Hf3Zr4CN6 [P1], neutral Zr monovacancy (site 1 of 4), 28-atom host supercell, chemical potentials taken from the elemental phases
functional: OFR2
remark: doubtful: it includes the strain energy of another functional's geometry
formation energy: 3.31 eV

ruthenium(10-11)/SrTa4O11(10-12) interface
functional: r2SCAN+rVV10
shortest distance across: 1.98 Å